Yb2ZnOsO6 (C2/m) | r²SCAN | volume of the unit cell (20 atoms): 234.0 Å³